Computed values

r2SCAN run on gallium aluminum phosphide (GaAl4P5) (Imm2) finished: thermal expansion contribution to the band gap temperature coefficient at 300 K = 0.01 meV/K, lattice expansion contribution to the zero-point renormalization of the band gap = 9 meV, ΔEg(300 K) from thermal expansion (incl. zero-point) = 9 meV
r2SCAN run on AgMg2InTe4 (I-42m) finished: phonon-induced slope of Eg(T) at 300 K without thermal expansion = -0.51 meV/K, electron-phonon zero-point renormalization of the band gap (fixed lattice) = -56 meV, electron-phonon renormalization of the band gap at 300 K (fixed lattice) = -179 meV
r2SCAN run on cristobalite-type BPO4 (I-4) finished: phonon-induced slope of Eg(T) at 300 K without thermal expansion = -0.85 meV/K, electron-phonon zero-point renormalization of the band gap (fixed lattice) = -994 meV, electron-phonon renormalization of the band gap at 300 K (fixed lattice) = -1124 meV
r2SCAN run on Cu2ZnSiSe4 (Pmn21) finished: phonon-induced slope of Eg(T) at 300 K without thermal expansion = -0.14 meV/K, electron-phonon zero-point renormalization of the band gap (fixed lattice) = -42 meV, electron-phonon renormalization of the band gap at 300 K (fixed lattice) = -67 meV